First-principles data

Within r2SCAN+U, Ba₃Fe₂O₅ in Immm, No. 71 is found to have a cell volume V (Z = 2) of 337.0 Å³.

BGaN₂ in Pmc2₁, No. 26 was studied in LDA, where its cell volume V equals 65.78 Å³ and its number of formula units Z equals 2.

Br₆GeIn₂Sn in P4mm, No. 99 was studied in r2SCAN+rVV10, where its cell volume V equals 359.8 Å³, its number of atoms in the cell equals 10 and its volume per atom equals 35.98 Å³.

Li4Cl3Br in P4/mmm was studied in PET-MAD-S 1.6 (machine-learned potential), where its cell volume V equals 146.7 Å³ and its number of formula units Z equals 1.

Within r2SCAN+rVV10, Cs2InBr5 in Pnma is found to have a cell volume V of 1158 Å³ and a number of atoms in the cell of 32.

Within r2SCAN, CrMo₂Pt₃Rh₆ in C2/m, No. 12 is found to have a cell volume V of 343.4 Å³ and a number of formula units Z of 2.

Within PBE, EuOs4Sb12 in Im-3 is found to have a cell volume V (Z = 2) of 839.3 Å³ and a volume per atom of 24.69 Å³.

Within PBEsol, HfTaZn in Ima2, No. 46 is found to have a cell volume V (12 atoms) of 208.3 Å³.

Within PET-OMAD-S (machine-learned potential), Br₅CsSn₂ in I4/mcm, No. 140 is found to have a cell volume V of 1054 Å³ and a number of atoms in the cell of 32.

Within HSE06, hexagonal antiperovskite Ba₃NSb is found to have a cell volume V (10 atoms) of 332.9 Å³ and a volume per atom of 33.29 Å³.

Within PBE, rhodium silicide (RhSi) in P2₁/c, No. 14 is found to have a cell volume V of 108.7 Å³ and a number of atoms in the cell of 8.

Within PBE+D3(BJ), BiLiO₂ in P4mm, No. 99 is found to have a cell volume V of 55.39 Å³, a number of formula units Z of 1 and a volume per atom of 13.85 Å³.

FLi₃MnO₃ in Pmmm, No. 47 was studied in r2SCAN+U, where its cell volume V equals 63.60 Å³ and its number of atoms in the cell equals 8.

Within rev-vdW-DF2, Se₂Te₂VW in P6̄m2, No. 187 is found to have a cell volume V (Z = 1) of 136.3 Å³.

Within r2SCAN, GaGeIr₄Mn₂ in R3̄m, No. 166 is found to have a cell volume V (hexagonal axes, 24 atoms) of 333.8 Å³.

Rh₂Ta₃V in Fmm2, No. 42 was studied in PBEsol, where its cell volume V equals 386.3 Å³, its number of formula units Z equals 4 and its volume per atom equals 16.09 Å³.

Within r2SCAN, OZn₂Zr₄ in C2/m, No. 12 is found to have a cell volume V of 245.6 Å³, a number of formula units Z of 2 and a volume per atom of 17.54 Å³.

C₁₈Rh₁₇SbV₃₆ in P6̄m2, No. 187 was studied in r2SCAN, where its cell volume V equals 824.4 Å³, its number of formula units Z equals 1 and its volume per atom equals 11.45 Å³.

Within PBEsol, Ca₂Ge₃Li in Fmmm, No. 69 is found to have a cell volume V of 1038 Å³ and a number of formula units Z of 8.

Rb₂Sb₃ in Fmmm, No. 69 was studied in r2SCAN+rVV10, where its cell volume V equals 1661 Å³ and its number of atoms in the cell equals 40.

Within r2SCAN+rVV10, Br₂H in P2₁/c, No. 14 is found to have a cell volume V (Z = 4) of 299.3 Å³.

Ge₂Ru in Pnnm, No. 58 was studied in PBEsol, where its cell volume V equals 98.07 Å³ and its number of atoms in the cell equals 6.

FePS3 in C2/m was studied in LAK, where its cell volume V (20 atoms) equals 415.2 Å³ and its volume per atom equals 20.76 Å³.

B₄Nb in C2/m, No. 12 was studied in AM05, where its cell volume V (Z = 2) equals 89.21 Å³.

Within PBE, YCoC2 in Cc is found to have a cell volume V of 193.6 Å³ and a number of atoms in the cell of 16.

Within vdW-DF3-opt1, BaCaIn₂O₂Sr₄ in I4/mmm, No. 139 is found to have a cell volume V of 539.8 Å³ and a number of formula units Z of 2.

BaGaLiP₂ in I4̄m2, No. 119 was studied in MACE-MPA-0 (machine-learned potential), where its cell volume V equals 219.3 Å³, its number of atoms in the cell equals 10 and its volume per atom equals 21.93 Å³.

OsPZr in P6̄2m, No. 189 was studied in r2SCAN, where its cell volume V (9 atoms) equals 138.1 Å³.

CsLa3Te4 in R-3m was studied in r2SCAN, where its cell volume V (hexagonal axes) equals 930.2 Å³, its number of formula units Z equals 3 and its volume per atom equals 38.76 Å³.

Within LAK, GaIr₂LaSi in I4mm, No. 107 is found to have a cell volume V (10 atoms) of 187.5 Å³.

KRb₃Sn₂Zn₂ in Pm, No. 6 was studied in HSE06, where its cell volume V equals 315.4 Å³ and its number of formula units Z equals 1.

AsTi₃ in Pm3̄n, No. 223 was studied in PBEsol, where its cell volume V (Z = 2) equals 121.9 Å³ and its volume per atom equals 15.24 Å³.